compound & symmetry & functional & result \\
\hline
Li4AgBr5 & R3m & PET-OMat-S (machine-learned potential) & unit cell volume (hexagonal axes) 803.8 Å³; number of atoms in the cell 30 \\
La$_{4}$Y$_{4}$SnGe$_{3}$O$_{2}$ & #38 & MACE-MPA-0 (machine-learned potential) & unit cell volume 704.9 Å³; number of formula units Z 2; volume per atom 25.17 Å³ \\